Computed values

Ca1 Li2 O4 Si1 in I-42m by r2SCAN+U => unit cell volume (Z = 2) 163.4 Å³
Ba6Au3AsP2 in Immm by PET-OMat-S+D3(BJ) (machine-learned potential) => unit cell volume (Z = 2) 729.4 Å³, volume per atom 30.39 Å³
Bi4 C5 in R3c by r2SCAN+D3(BJ) => unit cell volume (hexagonal axes) 998.4 Å³, number of formula units Z 6, volume per atom 18.49 Å³
Ag6 Cd1 In1 in P4/mmm by GGA-PBEsol => unit cell volume 140.2 Å³, number of atoms in the cell 8, volume per atom 17.53 Å³
cubic PbTiO₃ by optB88-vdW => unit cell volume 62.13 Å³, number of formula units Z 1
GeBiSbSe4 in I-4m2 by PET-MAD-S 1.6 (machine-learned potential) => unit cell volume (14 atoms) 380.8 Å³, volume per atom 27.20 Å³
B2 C2 Sr1 in I4/mcm by r²SCAN => unit cell volume (Z = 4) 237.0 Å³, volume per atom 11.85 Å³
Mn2Co2PdPt5Ni6 in Fmm2 by r²SCAN => unit cell volume (Z = 4) 830.1 Å³, volume per atom 12.97 Å³
Pa1 S4 Tl5 in C2/m by r2SCAN+rVV10 => unit cell volume 568.0 Å³, number of atoms in the cell 20
TaPt2 in Immm by rVV10 => unit cell volume 99.95 Å³, number of atoms in the cell 6, volume per atom 16.66 Å³
Mo1 Se1 Te1 in P6₃mc by CHGNet 0.3.0+D3(BJ) (machine-learned potential) => unit cell volume 130.8 Å³, number of formula units Z 2
ordered In₀.₇₅Ga₀.₂₅Bi in P-43m by r²SCAN => unit cell volume 295.1 Å³, number of atoms in the cell 8
Cu4 Mg1 Ti1 in F-43m by r²SCAN => unit cell volume 324.9 Å³, number of formula units Z 4
C1 Li2 O3 in C2/c by PET-OMat-S (machine-learned potential) => unit cell volume (24 atoms) 217.4 Å³
C1 Nb1 Ti1 in P3m1 by r2SCAN+SOC => unit cell volume (Z = 1) 40.61 Å³, volume per atom 13.54 Å³
Zr2Co2FeNi in C2/m by SevenNet-0 (machine-learned potential) => unit cell volume 169.1 Å³, number of formula units Z 2
Br9 Cs3 V2 in P6₃/mmc by r2SCAN+U => unit cell volume (Z = 2) 967.1 Å³
calcite LuBO₃ by r²SCAN => unit cell volume (hexagonal axes) 340.3 Å³, number of formula units Z 6, volume per atom 11.34 Å³
Co2 O4 Sr1 in P2₁/m by r2SCAN+U => unit cell volume 160.7 Å³, number of atoms in the cell 14, volume per atom 11.48 Å³
CuGaSSe in I212121 by Hartree-Fock => unit cell volume 372.5 Å³, number of atoms in the cell 16
Be1 Pb26 S27 in R3m by r2SCAN+rVV10 => unit cell volume (hexagonal axes) 4243 Å³, number of formula units Z 3
RbOH·4H₂O in Amm2 by r2SCAN+rVV10 => unit cell volume 249.3 Å³, number of formula units Z 2, volume per atom 8.310 Å³
elpasolite Cs₂NaInCl₆ by MACE-MPA-0 (machine-learned potential) => unit cell volume 1242 Å³, number of atoms in the cell 40, volume per atom 31.06 Å³
Hf1 Mo2 O8 in P-3m1 by r²SCAN => unit cell volume 182.5 Å³, number of formula units Z 1, volume per atom 16.59 Å³
C10H8As3O6Ta in C2 by r2SCAN+D3(BJ)-ATM => unit cell volume (Z = 2) 758.9 Å³, volume per atom 13.55 Å³
C₂H₉N₁₁O₈ in C2/c by rVV10 => unit cell volume 1097 Å³, number of atoms in the cell 120
O6 S1 Zn7 in P6₃ by r²SCAN => unit cell volume (Z = 2) 354.8 Å³, volume per atom 12.67 Å³
Mo2 N4 Ta1 W1 in P3m1 by GGA-PBEsol => unit cell volume 160.8 Å³, number of formula units Z 2
Cl2 O1 S1 in P2₁/m by optB88-vdW (remark: doubtful: it relaxed to a cell whose proportions differ from the given one's by over 8%) => unit cell volume (Z = 2) 166.5 Å³, volume per atom 20.81 Å³
Al1 As4 In6 N3 in R3m by r²SCAN => unit cell volume (hexagonal axes) 738.0 Å³, number of formula units Z 3
NaVCl6 in C2/c by r2SCAN+rVV10 => unit cell volume 743.4 Å³, number of formula units Z 4
rutile MoO₂ by r2SCAN+U => unit cell volume (6 atoms) 69.36 Å³, volume per atom 11.56 Å³